crystal  space group  theory  remark  result
Tm$_{2}$FeAl$_{3}$  P6$_{3}$/mmc, hexagonal  DFT-r2SCAN  -  crystallographic density D$_{x}$ 7.05 g cm⁻³; energy above the convex hull of competing phases -11 meV per atom; N(E$_{F}$) 0.61 per eV per atom
ThCo$_{2}$Ni$_{3}$  Cmmm, orthorhombic  revTPSS  -  crystallographic density D$_{x}$ 10.87 g cm⁻³; N(E$_{F}$) 0.83 per eV per atom
amorphous Si$_{0.5}$Y$_{0.4}$La$_{0.1}$O$_{x}$N$_{y}$ (N/(N+O) = 0.4)  -  r2SCAN+rVV10  a learned potential made the glass  dens. 4.329 g cm⁻³; Young's modulus 114 GPa; average cation coordination number 5.21; mean bond distance 2.122 Å; per-atom formation energy -2.63 eV/atom
amorphous In$_{0.57}$Ga$_{0.43}$O$_{1.5}$  -  r2SCAN+rVV10  a learned potential made the glass  dens. 6.224 g cm⁻³; Young's modulus 113.633 GPa; average cation coordination number 5.150; mean bond distance 2.054 Å; per-atom formation energy -1.882 eV/atom
Rb$_{2}$YH$_{5}$  I4mm, tetragonal  DFT-PBEsol  -  crystallographic density D$_{x}$ 1.747 g cm⁻³; average distance from each atom to its closest neighbor 2.262 Å; a-axis lattice constant 6.836 Å; unit-cell parameter c 10.78 Å; mean bond length between the Y site and its 4 nearest neighbours 2.092 Å
amorphous Zn65In30Ga5 oxide  -  r2SCAN+rVV10  a learned potential made the glass  dens. 6.044 g cm⁻³; Young's modulus 95.408 GPa; average cation coordination number 4.569; mean bond distance 2.040 Å; per-atom formation energy -1.649 eV/atom
Mg3ZnTe4  P-43m  r2SCAN+rVV10  -  crystallographic density D$_{x}$ 4.20 g cm⁻³; energy above the convex hull of competing phases 15 meV per atom; cohesive energy E$_{c}$ 3.02 eV/atom
Ti$_{3}$WN$_{4}$  Pm$\bar{3}$m, cubic  DFT-r2SCAN  -  crystallographic density D$_{x}$ 8.28 g cm⁻³; cohesive energy E$_{c}$ 6.59 eV/atom; N(E$_{F}$) 0.49 per eV per atom